Computed values

Sr2PdO3 (No. 71), start: r²SCAN by G0W0 from r²SCAN => smallest vertical quasi-particle gap at the G₀W₀ level with an r²SCAN reference 2.58 eV, energy of the minimum direct gap above Eg in r²SCAN-based G₀W₀ 0.40 eV
BeSiP2 (I-42d), start: r²SCAN by G0W0 from r²SCAN => smallest vertical quasi-particle gap at the G₀W₀ level with an r²SCAN reference 2.22 eV, energy of the minimum direct gap above Eg in r²SCAN-based G₀W₀ 0.00 eV
Li2MgH4 (No. 55) by G0W0 from r²SCAN => smallest vertical quasi-particle gap at the G₀W₀ level with an r²SCAN reference 6.65 eV, energy of the minimum direct gap above Eg in r²SCAN-based G₀W₀ 0.58 eV